Simulation summary

At the r2SCAN level, ZrAu$_2$Zn$_6$ in C2/m, #12 shows an interband contribution to ε$_2$ at 0.5 eV of 40, an interband contribution to ε$_2$ at 0.75 eV of 38, an interband contribution to ε$_2$ at 1 eV of 42, an interband contribution to ε$_2$ at 1.25 eV of 42, an interband contribution to ε$_2$ at 1.5 eV of 37 and an interband contribution to ε$_2$ at 2 eV of 28.
At the r2SCAN+rVV10 level, Y6Sn2SbTe3 in C2/m shows an interband contribution to ε$_2$ at 3 eV of 9.1 and an interband contribution to ε$_2$ at 5 eV of 8.9.
According to r2SCAN, MgTiPtGa in F$\bar{4}$3m, #216 has an interband contribution to ε$_2$ at 0.5 eV of 20, an interband contribution to ε$_2$ at 0.75 eV of 20, an interband contribution to ε$_2$ at 1 eV of 52, an interband contribution to ε$_2$ at 1.25 eV of 31, an interband contribution to ε$_2$ at 1.5 eV of 21 and an interband contribution to ε$_2$ at 2 eV of 15.
According to r2SCAN, ScCu$_3$ in Pmmn, #59 has an interband contribution to ε$_2$ at 3 eV of 12 and an interband contribution to ε$_2$ at 5 eV of 9.6.